{"formula": "tetragonal Mg3TiPt4", "sg": "P4/mmm", "xc": "r²SCAN", "unscreened Drude plasma frequency ħω_p [eV]": 5.37, "lowest unscreened intraband plasma energy over electric-field directions [eV]": 4.75, "−ε_1/ε_2 at 633 nm": 0.52, "α_s (opaque sample) [%]": 33, "visible light transmittance of a 10 nm film [%]": 27, "avg. Im ε_inter for λ from 800 to 2500 nm": 44}
{"formula": "hexagonal SrAuSb", "sg": "P-6m2", "case": "-1.6% uniaxial strain along [11-20]", "xc": "MACE-MPA-0 (machine-learned potential)", "lowest zone-centre optic mode frequency (negative when imaginary) [cm-1]": 26.93}